1. hexagonal Co₅Cu (space group P-6m2, no. 187): GGA-PBEsol unit cell volume (6 atoms) 63.15 Å³
2. monoclinic Si₈C₃Ge₅ (space group Cm, no. 8): GGA-PBEsol unit cell volume 536.7 Å³, number of atoms in the cell 32
3. orthorhombic Ba₄AgAuO₆ (space group Cmcm, no. 63): r²SCAN unit cell volume 880.3 Å³, number of atoms in the cell 48, volume per atom 18.34 Å³
4. trigonal WTiS₂Se₂ (space group P3m1, no. 156): r2SCAN+rVV10 unit cell volume (6 atoms) 119.9 Å³
5. tetragonal NbSn₂ (space group I4/mcm, no. 140): r2SCAN+rVV10 unit cell volume (Z = 4) 266.6 Å³, volume per atom 22.22 Å³
6. Nb4CP3 (space group P63/mmc): GGA-PBEsol unit cell volume (Z = 2) 230.6 Å³
7. tetragonal CrRh₅Cu₂ (space group I4/mmm, no. 139): r²SCAN unit cell volume (16 atoms) 210.1 Å³
8. monoclinic Rb₃Sc₂US₆ (space group C2/m, no. 12): r2SCAN+rVV10 unit cell volume (24 atoms) 613.2 Å³
9. rhombohedral In₄GaP₄Sb (space group R3m, no. 160): r²SCAN unit cell volume (hexagonal axes, 30 atoms) 791.5 Å³
10. tetragonal Pb₂HfTiO₆ (space group I4/m, no. 87): SevenNet-l3i5 (machine-learned potential) unit cell volume 266.2 Å³, number of formula units Z 2
11. orthorhombic Th₃GeSi₄ (space group Fdd2, no. 43): HSE unit cell volume (Z = 8) 1421 Å³
12. Ba3TaSb2As3 (space group P63/mcm): r²SCAN unit cell volume (Z = 2) 567.4 Å³
13. tetragonal lanthanum oxybromide (space group P4/nmm, no. 129): PET-MAD-S 1.6+D3(BJ) (machine-learned potential) unit cell volume 126.7 Å³, number of formula units Z 2
14. tetragonal SrRuZnP (space group P4/nmm, no. 129): GGA-PBEsol unit cell volume (Z = 2) 171.5 Å³
15. tetragonal Ta₂RuAg (space group I4/mmm, no. 139): BLYP unit cell volume (8 atoms) 138.0 Å³
16. Hf3ZrS4Se4 (space group P3m1): PET-OMat-S+D3(BJ) (machine-learned potential) unit cell volume 275.9 Å³, number of atoms in the cell 12
17. tetragonal Pb₄Hf₂TiSnO₁₂ (space group I4mm, no. 107): MACE-MPA-0+D3(BJ) (machine-learned potential) unit cell volume (Z = 2) 554.4 Å³
18. orthorhombic BaPtSb₂ (space group Cmcm, no. 63): r2SCAN+rVV10 unit cell volume (Z = 4) 445.3 Å³
19. monoclinic BaCu(SeO₃)₂ (space group C2/c, no. 15): r²SCAN unit cell volume (40 atoms) 664.8 Å³
20. hexagonal SrPdCu₄ (space group P-6m2, no. 187): GGA-PBEsol unit cell volume 94.92 Å³, number of formula units Z 1, volume per atom 15.82 Å³
21. Na7NbSiSe8 (space group P-4): r²SCAN unit cell volume 448.8 Å³, number of atoms in the cell 17, volume per atom 26.40 Å³
22. zirconium carbosulfide MAX phase (space group P6₃/mmc, no. 194): r²SCAN unit cell volume 124.1 Å³, number of atoms in the cell 8
23. hexagonal ordered In₀.₅Ga₀.₅O (space group P6₃/mmc, no. 194): GGA-PBE unit cell volume 106.3 Å³, number of atoms in the cell 8
24. trigonal MoSSe (space group P3m1, no. 156): PET-OMAD-S+D3(BJ) (machine-learned potential) unit cell volume 209.2 Å³, number of formula units Z 4, volume per atom 17.44 Å³